DFT results

Al₂GaSb₂As (P3m1, #156) by PBE+D3(BJ) → volume of the unit cell (Z = 1) 163.4 Å³
NaTaSiO₅ (C2/c, #15) by HSE06+D3 → volume of the unit cell 380.5 Å³, number of atoms in the cell 32, volume per atom 11.89 Å³